## tetragonal Ti₄MnIr₅ (space group P4/mmm, #123)
DFT-r2SCAN results
per-atom electron population of the occupied Ti(3d) states: 2.8
Ti 3d-band center vs. E_F (occupied states): -3.33 eV
per-atom electron population of the occupied Mn(3d) states: 5.5
Mn 3d-band center vs. E_F (occupied states): -3.23 eV
per-atom electron population of the occupied Ir(5d) states: 8.0
Ir 5d-band center vs. E_F (occupied states): -3.84 eV